Calculated properties

PBE predicts that Mn3AlC (space group Pm-3m) has a volume of the unit cell (Z = 1) of 54.87 Å³.
HSE12s predicts that Ni2PdO4 (space group #65) (remark: not the ground state) has a unit cell volume of 148.8 Å³, a number of atoms in the cell of 14 and a volume per atom of 10.63 Å³.
r²SCAN+rVV10 predicts that Zn3SnO5 (space group P63/mmc) has a cell volume V (18 atoms) of 234.2 Å³ and a volume per atom of 13.01 Å³.
PBEsol predicts that ScMnPb (space group #129) has a unit cell volume (Z = 2) of 118.2 Å³.
r²SCAN+rVV10 predicts that SrCaCuSe3 (space group #63) has a unit cell volume (Z = 4) of 587.3 Å³ and a volume per atom of 24.47 Å³.
r²SCAN predicts that Na3AlO3 (space group #2) has a unit cell volume (14 atoms) of 185.4 Å³.
r²SCAN+rVV10 gives Cd4SnSe5 (space group #139) a conventional cell volume of 467.4 Å³ and a number of atoms in the cell of 20.
MACE-MPA-0 (machine-learned potential) predicts that Sr4ScNbSe8 (space group #12) has a cell volume of 822.0 Å³ and a number of atoms in the cell of 28.
r²SCAN gives BeMoN2 (space group #186) a volume of the conventional unit cell of 70.32 Å³, a number of atoms in the cell of 8 and a volume per atom of 8.790 Å³.
r²SCAN predicts that Sr2H2ICl (space group P4mm) has a cell volume (Z = 1) of 140.0 Å³.
r²SCAN predicts that K2MgSn (space group #11) has a cell volume V of 297.2 Å³, a number of atoms in the cell of 8 and a volume per atom of 37.15 Å³.
r²SCAN+rVV10 predicts that Bi3AsS3Te3 (space group #6) has a unit cell volume of 291.6 Å³ and a number of atoms in the cell of 10.
r²SCAN gives Sc3AlO6 (space group #146) a volume of the unit cell (hexagonal axes, Z = 3) of 325.6 Å³ and a volume per atom of 10.85 Å³.
r²SCAN+U gives LiVO3 (lithium metavanadate) (space group #148) a volume of the conventional unit cell (hexagonal axes, Z = 6) of 290.1 Å³ and a volume per atom of 9.670 Å³.
PBE+U gives CsFeSiO4 (space group Pna21) a volume of the unit cell (28 atoms) of 508.5 Å³.
r²SCAN+rVV10 gives orthorhombic molybdenum ditelluride a cell volume (12 atoms) of 312.5 Å³.